Calculated properties

Cs2UB2O7 (C2/c) by r²SCAN => formation enthalpy -2.79 eV atom⁻¹
ordered Mg0.5Cd0.5O (P3m1) by HSE => calculated minimum direct energy gap 2.26 eV
cesium octafluororhenate(VII) (P4/nmm) by HSE => calculated VBM–CBM gap 3.70 eV
Ir2Zn2Ga (P4/mbm) by r²SCAN => Ir 5d orbital occupancy per atom 8.4, barycentre of the filled part of the Ir 5d band referenced to the Fermi energy -3.16 eV, Zn 3d orbital occupancy per atom 10, barycentre of the filled part of the Zn 3d band referenced to the Fermi energy -7.51 eV, Ga 4s orbital occupancy per atom 1.3, barycentre of the filled part of the Ga 4s band referenced to the Fermi energy -7.74 eV
Hf6RhSb2 (P-62m) by r²SCAN => volume per atom 21.0 A^3/atom
Ag2HgGeSe4 (I-42m) by HSE12 => CBM effective mass 0.09 m_0
WRh3 (P63/mmc) by r²SCAN => average DOS within approximately ±0.4 eV of the Fermi level 0.684 states/eV per atom
ZrFe4Pd (F-43m) by MACE-MPA-0 (machine-learned potential) => lowest optical-branch frequency at the BZ center (negative for an imaginary mode) 123.5 cm⁻¹
Cr3MnAl2 (P4mm) by r²SCAN => calculated VBM–CBM gap 0.00 eV
CGa4F6O (R3m), P = 1 GPa by r2SCAN+D4 => calculated min. direct gap 3.529 eV
RbGeH2 (C2) by HSE => calculated VBM–CBM gap 2.72 eV
AgPtAsS2 (Cmc21), temperature: 300 by HSE => κ_L along the highest-κ_L direction (BTE, HSE06, 300 K) 3.11 W/m·K, HSE06-BTE average κ_lat at room temperature with no isotope scattering 2.06 W/m·K, four-phonon scattering rate normalized to the total rate for heat-carrying phonons at room temperature (BTE at the HSE06 level) 28.2 %, Λ_50 at room temperature (phonon BTE, HSE06) 12.6 nm, BTE-calculated a-axis lattice thermal conductivity κ_L at room temperature at the HSE06 level 3.11 W/m·K, BTE-calculated LTC along the b axis at room temperature using HSE06 0.75 W/m·K
cubic CaSiO3 perovskite (Pm-3m) by HSE06 (on a learned potential's structures, which DFT didn't relax again where its forces were small, with any size correction from that potential's own relaxations, and in HSE06's lattice) => HSE06 migration barrier of interstitial H along the lowest-energy path 0.305 eV
Ra3In2O5F2 (I4/mmm) by HSE => calculated VBM–CBM gap 2.85 eV
Ba2LaAlTe5 (Cmc21), (010) surface plane, Te termination above Te by r2SCAN+rVV10 => energy of filled surface states above the top of the valence band 0.66 eV, isotropic part of the surface stress tensor (positive for tension) -0.2 N/m
KAgPtF6 (P-31c) by r²SCAN => energy offset between the first and second valence bands 0.00 eV
Lu2TiO5 (Pnma), at a temperature of 600 K by r²SCAN => median phonon MFP for thermal transport 30 nm, median phonon group velocity (heat-carrying modes) 2.8 km s⁻¹, median lifetime of the phonons responsible for heat conduction 9.9 ps
diamond-cubic germanium, substitutional ruthenium atom, under the most favorable growth conditions for the defect by r2SCAN with HSE06 band edges (remark: further charges may be stable) => defect formation energy ΔH_D,q (q = 0, E_F = E_V) 1.93 eV, defect formation energy ΔH_D,q (q = -1, E_F = E_V) 2.46 eV, defect formation energy ΔH_D,q (q = -2, E_F = E_V) 3.26 eV, defect formation energy ΔH_D,q (q = -3, E_F = E_V) 4.96 eV
SnGe2As3 (C2/m) by r2SCAN+rVV10 => single-crystal elastic constant C46 14.2 GPa
La3Ir3O11 (Pn-3) by r²SCAN => orbital-resolved DOS at E_F for La 5d (eV⁻¹ per La atom) 0.023, orbital-resolved DOS at E_F for La 4f (eV⁻¹ per La atom) 0.012, orbital-resolved DOS at E_F for Ir 5d (eV⁻¹ per Ir atom) 0.75, orbital-resolved DOS at E_F for O 2p (eV⁻¹ per O atom) 0.14
Mg2TaN3 (C2/m), sulfur substitutional on nitrogen, 8j site at (0.25, 0.17, 0.27), most favorable growth conditions for the defect by r2SCAN with HSE06 band edges (remark: further charges may be stable) => defect formation energy at mid-gap 1.63 eV
MgAg (110)/Cr5B3 (101) interface by r2SCAN+rVV10 => work of separation per unit area 2.79 J/m^2, minimum interfacial distance 2.26 Å, contact potential difference -0.719 eV
NpBr3 (P63/m) by r2SCAN+rVV10 => single-crystal elastic constant C11 50.3 GPa, single-crystal elastic constant C12 19.3 GPa, single-crystal elastic constant C13 33.4 GPa, single-crystal elastic constant C33 62.4 GPa, single-crystal elastic constant C44 30.1 GPa
L12 FePt3 by r2SCAN+DMFT at 600 K with a fixed double counting, paramagnetic => DMFT gap in the paramagnetic phase 0.0 eV, highest DMFT-calculated instantaneous local moment along the quantization axis 3.02 μ_B, largest long-lived local moment of the paramagnet along a single axis from dynamical mean-field theory 2.90 μ_B
amorphous Ge–As–Te (21 at.% Ge, 23 at.% As and 56 at.% Te) by r²SCAN (remark: a learned potential made the glass) => static relative permittivity ε_r 24.617
Pb2TiSnO6 (Fm-3m) by r2SCAN+rVV10 => formation enthalpy -2.11 eV atom⁻¹
InAlO3 (R-3), n-type conduction by r2SCAN + spin-orbit coupling => absolute Seebeck coefficient S(T = 600 K) at doping level N = 1e+18 cm⁻³ -432 uV/K, absolute Seebeck coefficient S(T = 600 K) at doping level N = 1e+19 cm⁻³ -240 uV/K, absolute Seebeck coefficient S(T = 600 K) at doping level N = 1e+20 cm⁻³ -85 uV/K
AgInSnTe4 (I-4) by GGA-PBEsol => CBM effective mass 0.06 m_0
Sr2AgZn (Amm2) by r²SCAN => small-sphere absorption in water over the 400–700 nm range 42 μm²/μm³, small-sphere absorption in water over the 700–1350 nm range 5.4 μm²/μm³
Ca10(PO4)6S (P-3) by r²SCAN => P 3p orbital occupancy per atom 1.0, VBM-referenced center of mass of the occupied P 3p partial DOS -5.81 eV, O 2p orbital occupancy per atom 5.2, VBM-referenced center of mass of the occupied O 2p partial DOS -3.49 eV, S 3p orbital occupancy per atom 5.4, VBM-referenced center of mass of the occupied S 3p partial DOS -0.29 eV
NiPt6Ag (P4/mmm) by r²SCAN => calculated band gap with SOC 0.00 eV
BaAcAsTe (R3m) by r2SCAN + spin-orbit coupling => valence-band split-off energy 0.50 eV, spin splitting of the valence band 0.00 meV, CB spin splitting 7 meV, conduction-band spin-splitting coefficient α 0.32 eV Å